cotunnite-type europium(II) chloride (1 0 0), Cl termination above Cl / r2SCAN+rVV10 / filled surface states above valence top 0.38 eV / tensile surface stress averaged over directions 0.4 N/m
LaGe3N5 (P212121) / DFT (r2SCAN) / electrons per atom (filled shells, La 5d) 1.2 / band centre from the valence band top (filled shells, La 5d) -2.03 eV / electrons per atom (filled shells, La 4f) 0.2 / band centre from the valence band top (filled shells, La 4f) -1.38 eV / electrons per atom (filled shells, Ge 4s) 0.8 / band centre from the valence band top (filled shells, Ge 4s) -9.74 eV